[PET-OMat-S (machine-learned potential)] hafnium zirconium nitride HfZrN2 (space group P4/mmm): conventional cell volume = 47.55 Å³, number of formula units Z = 1
[r²SCAN] TaRuPd2 intermetallic (space group P4/mmm): cell volume = 59.56 Å³, number of atoms in the cell = 4
[r²SCAN] SrP2N4 (space group Ama2): volume of the unit cell = 342.4 Å³, number of atoms in the cell = 28
[HSEsol] magnesium zinc oxide MgZnO2 (space group P-4m2): cell volume = 46.32 Å³, number of formula units Z = 1
[rVV10] IrOI2 (space group Immm): cell volume V (Z = 2) = 202.3 Å³, volume per atom = 25.29 Å³
[PBEsol] TiAuAl intermetallic (space group P-6m2): volume of the conventional unit cell = 48.62 Å³, number of atoms in the cell = 3
[PBE] WCrAl10 intermetallic (space group P312): conventional cell volume (Z = 1) = 181.4 Å³, volume per atom = 15.11 Å³
[r2SCAN+U] Ba2V3O9H (space group P21/m): unit cell volume (Z = 2) = 410.4 Å³
[MACE-MPA-0 (machine-learned potential)] lithium vanadium niobium oxide Li2VNbO6 (space group Amm2): cell volume V (20 atoms) = 279.5 Å³
[r2SCAN+rVV10] nickel tin antimonide Ni4Sn3Sb (space group Pmm2): unit cell volume = 134.3 Å³, number of formula units Z = 1, volume per atom = 16.79 Å³
[PBEsol] SnSF2 (space group P4/mmm): unit cell volume (Z = 1) = 84.41 Å³
[r²SCAN] lithium manganese oxide LiMnO2 (space group I41/a): volume of the conventional unit cell = 290.9 Å³, number of atoms in the cell = 32, volume per atom = 9.090 Å³